mercury gallium aluminum sulfide (HgGaAlS₄) (I-4); r2SCAN shifted to the HSE06 gap; refractive index at 589 nm (across c): 2.52; refractive index at 589 nm (along c): 2.47
potassium tin cadmium telluride (K₂SnCd₂Te₄) (C2/m); r2SCAN; lowest optical phonon at the zone centre (negative if imaginary): 22.93 cm⁻¹; mean electronic relative permittivity: 7.305; long-wavelength refractive index (mean over directions): 2.703